Calculated properties

r²SCAN run on GaAlPd5Ca (Fmm2) finished: volume of the conventional unit cell = 506.4 Å³, number of formula units Z = 4